G0W0@r2SCAN, before the exciton predicts that Sr₂AlO₃F (P4/nmm, no. 129) has a calculated G₀W₀ quasiparticle gap (excitonic effects neglected) of 6.20 eV.
G0W0@r2SCAN, before the exciton predicts that c-BP has a calculated G₀W₀ quasiparticle gap (excitonic effects neglected) of 2.15 eV.
G0W0@r2SCAN, before the exciton gives Bi2TiO5 (Cmc21) a calculated G₀W₀ quasiparticle gap (excitonic effects neglected) of 4.34 eV.
G0W0@r2SCAN, before the exciton predicts that SnB₄S₇ (Pmn2₁, no. 31) has a calculated G₀W₀ quasiparticle gap (excitonic effects neglected) of 3.32 eV.